Calculated properties

Task: estimate the DFT-PBEsol result for NiWMoAl in F-43m.
Answer: cell volume V (Z = 4) 225.3 Å³ and volume per atom 14.08 Å³

Task: estimate the DFT-r2SCAN result for half-Heusler LiCdP in F-43m, no. 216.
Answer: cell volume V (12 atoms) 226.0 Å³ and volume per atom 18.83 Å³

Q: What does r²SCAN+rVV10 give for HgAl2Se4 in Fd-3m?
A: The cell volume V (56 atoms) is 1276 Å³ and the volume per atom is 22.78 Å³.

Task: estimate the MACE-MPA-0 (machine-learned potential) result for tetragonal LaOF in P4/nmm, no. 129.
Answer: cell volume V (6 atoms) 98.61 Å³

Q: What does MACE-MPA-0 (machine-learned potential) give for MgAg2SiSSe3 in Cm, no. 8?
A: The cell volume V (Z = 2) is 401.4 Å³ and the volume per atom is 25.09 Å³.

Q: What does r²SCAN+rVV10 give for SrZnVO4(OH) in P212121?
A: The cell volume V is 422.6 Å³ and the number of formula units Z is 4.

Task: estimate the r²SCAN+rVV10 result for AcVO4 in I41/amd, no. 141.
Answer: cell volume V (Z = 4) 388.1 Å³

Task: estimate the DFT-r2SCAN result for Ba2Pd12Ge7 in P-6, no. 174.
Answer: cell volume V 369.4 Å³ and number of formula units Z 1